First-principles data

monoclinic SeS2 [C2]; PBE+D3(BJ) (remark: doubtful); unit-cell volume: 141.9 Å³; number of formula units Z: 2; volume per atom: 23.65 Å³
orthorhombic Fe3N2 [Pnma]; DFT (PBEsol); unit-cell volume (Z = 4): 164.3 Å³; volume per atom: 8.216 Å³